MnP-type WP [Pnma] by GGA-PBE → volume of the conventional unit cell (8 atoms) 117.6 Å³
Mg2Ga2O2Se3 [#164] by SevenNet-l3i5+D3(BJ) (machine-learned potential) → unit cell volume 165.1 Å³, number of atoms in the cell 9
Ti2FeIr2NiAl2 [#115] by GGA-PBEsol → volume of the unit cell (8 atoms) 105.3 Å³, volume per atom 13.16 Å³
Mg3LuAl2N3O3 [C2/m] by r²SCAN → volume of the unit cell (24 atoms) 235.8 Å³